DFT results

1. orthorhombic Ga$_5$Ag$_2$Mg (#55): DFT (r2SCAN) imaginary part of the interband dielectric function at 0.5 eV 158, imaginary part of the interband dielectric function at 0.75 eV 87, imaginary part of the interband dielectric function at 1 eV 54, imaginary part of the interband dielectric function at 1.25 eV 47, imaginary part of the interband dielectric function at 1.5 eV 37, imaginary part of the interband dielectric function at 2 eV 26
2. MgCoGe2O6 (P-1): r²SCAN+U elastic stiffness constant C$_{24}$ 11.2 GPa, elastic stiffness constant C$_{25}$ -2.7 GPa, elastic stiffness constant C$_{26}$ -29.8 GPa, elastic stiffness constant C$_{34}$ 10.1 GPa, elastic stiffness constant C$_{35}$ -30.7 GPa, elastic stiffness constant C$_{36}$ -3.1 GPa